Sc3CuAl3Ge2 (space group P-62m) was studied in DFT-r2SCAN, where its volume of the unit cell (Z = 1) equals 154.5 Å³ and its volume per atom equals 17.17 Å³.

Within DFT-r2SCAN, Sr4AuAg3 (space group Pmm2) is found to have a volume of the conventional unit cell of 248.2 Å³ and a number of atoms in the cell of 8.

BaPbHf2O6 (space group Pmm2) was studied in DFT-PBEsol, where its volume of the conventional unit cell equals 143.1 Å³, its number of atoms in the cell equals 10 and its volume per atom equals 14.31 Å³.

PbNb6O16 (space group Amm2) was studied in SevenNet-l3i5 (machine-learned potential), where its unit cell volume (46 atoms) equals 624.3 Å³.

Within DFT-r2SCAN, BaIr2B2 (space group I4/mmm) is found to have a cell volume of 177.7 Å³ and a number of atoms in the cell of 10.

Within DFT-r2SCAN, CsUF7 (space group Pmmn) is found to have a cell volume V of 367.6 Å³ and a number of formula units Z of 2.

Within RPBE, LBO (LiB3O5) (remark: it relaxed far from the starting structure) is found to have a cell volume of 362.9 Å³ and a number of formula units Z of 4.

CaAu2O4 (space group I41/a) was studied in DFT-r2SCAN, where its cell volume V equals 364.0 Å³ and its number of atoms in the cell equals 28.

CuZnO2 (space group P3m1) was studied in MACE-MPA-0 (machine-learned potential), where its volume of the unit cell equals 48.29 Å³ and its number of formula units Z equals 1.

Within HISS, CoRhFeGa (space group Pmmm) is found to have a unit-cell volume of 51.94 Å³ and a number of formula units Z of 1.

Mg4ZnCd3Te8 (space group C2) was studied in DFT-HSE06, where its unit-cell volume (32 atoms) equals 1077 Å³.

Ag3TiF7 (space group Cm) was studied in PET-OMat-S (machine-learned potential), where its unit cell volume (Z = 2) equals 341.1 Å³ and its volume per atom equals 15.51 Å³.

NbWMo2 (space group F-43m) was studied in DFT-r2SCAN, where its cell volume equals 259.2 Å³ and its number of formula units Z equals 4.

GaAl7P8 (space group R3m) was studied in GFN1-xTB (tight binding), where its unit cell volume (hexagonal axes, 48 atoms) equals 1036 Å³ and its volume per atom equals 21.58 Å³.

Within PET-OMat-S (machine-learned potential), RhCo (space group P-6m2) is found to have a unit cell volume of 25.43 Å³ and a number of formula units Z of 1.

Within optB88-vdW, 1T-SnSe2 (space group P-3m1) is found to have a volume of the unit cell (Z = 1) of 82.17 Å³.